Q: What does hybrid DFT (HSE06) give for AgGaSe₂ (AGSe) [Ama2] (remark: doubtful: it includes the strain energy of another functional's geometry)?
A: The energy relative to the I-42d order is 81.44 meV/atom.

Q: What does DFT (PBEsol) give for NaLaSi2O6 [P4/mmm]?
A: The electron effective mass is 0.37 electron masses.

Q: What does hybrid DFT (HSE06) give for Rb2KMoCl6 [Fm-3m]?
A: The volume is 31.5 Å³ per atom.

Task: estimate the PBEsol+D3(BJ) result for a CuIn₂AsTe₂(100) slab [I4̄m2] (6.5 Å thick film).
Answer: calculated band gap 0.00 eV

Task: estimate the r²SCAN + spin-orbit coupling result for mobile electrons in CsZn₂HP₂O₈ [Cmce].
Answer: highest power factor over relaxation time (300 K) 3.0 ×10¹⁰ W/(m K² s), highest power factor over relaxation time (600 K) 8.2 ×10¹⁰ W/(m K² s) and highest power factor over relaxation time (900 K) 14 ×10¹⁰ W/(m K² s)

Task: estimate the DFT (PBEsol) result for Sc₄C₃ [I4̄3d].
Answer: volume 13.0 Å³ per atom

Q: What does r²SCAN + spin-orbit coupling give for AgCuAl₂Se₄ [I4̄2m] (remark: The undoped crystal's own electrons and holes change the coefficient by 10 μV/K or more up to 10¹⁸ per cm³ at 900 K, and the second set's often at heavier doping and lower temperature too. Those values hang on the gap, and on giving electrons and holes the same relaxation time. r2SCAN usually makes a gap too narrow. HSE06 gives these bands a gap of 1.68 eV)?
A: The undoped Seebeck coefficient (a, 600 K) is -701 μV/K, the undoped Seebeck coefficient (a, 900 K) is -475 μV/K, the undoped Seebeck coefficient (c, 600 K) is -616 μV/K and the undoped Seebeck coefficient (c, 900 K) is -457 μV/K.

Q: What does r²SCAN+rVV10 with HSE06 band edges give for the R3̄m NaLuS₂ (101̄4)/P6₃/mmc MoSe₂ (0001) heterojunction, fit 2?
A: The valence offset (film less substrate) is -0.404 eV and the conduction offset (film less substrate) is 1.44 eV.

Task: estimate the r²SCAN+rVV10 result for YScSb₂ [Pmmn].
Answer: plasma frequency 2.33 eV, rms Fermi velocity 6.65 ×10⁵ m/s, resistivity times mean free path 62.1 ×10⁻¹⁶ Ω m², lowest plasma frequency 2.28 eV, highest plasma frequency 2.42 eV and resistivity times mean free path along best axis 57.9 ×10⁻¹⁶ Ω m²

Q: What does DFT (r2SCAN) give for ScZrNi₂Si₂ [P6̄m2]?
A: The density is 5.63 g/cm³, the cohesive energy is 5.57 eV/atom and the states at Fermi level is 0.654 per eV per atom.

Q: What does TASK give for Sc₃InGa₂N₆ [P3m1]?
A: The calculated band gap is 1.45 eV.

Q: What does r²SCAN+U+rVV10 shifted to the HSE06 gap give for Fr₃MnCl₅ [I4/mcm]?
A: The onset of direct absorption at 1 per μm is 5.43 eV, the calculated onset above band gap is 0.16 eV, the onset of direct absorption at 10 per μm is 6.77 eV, the direct absorption at 589 nm is 0.00 per μm and the efficiency of an ideal solar cell 0.5 μm thick by direct absorption is 0.0 %.

Task: estimate the hybrid DFT (HSE06) result for Gaᵢ in chalcopyrite InGaAs₂ (remark: further charges may be stable).
Answer: transition level above valence band (+1/0) 0.86 eV and transition level below conduction band (+1/0) 0.00 eV

Q: What does r²SCAN+U give for MnIn₂HfO₆ [R3]?
A: The magnetic moment is 0.00 μB per atom.

Q: What does DFT (r2SCAN) give for Al₇BN₈ [Cm]?
A: The gap slope with pressure is 17.9 meV/GPa, the calculated gap slope with log volume is -3.95 eV and the hydrostatic bulk modulus is 221 GPa.

Q: What does DFT (r2SCAN) give for Cu₁₅Nb₂V₃S₂₀ [P4̄2m]?
A: The volume is 19.9 Å³ per atom.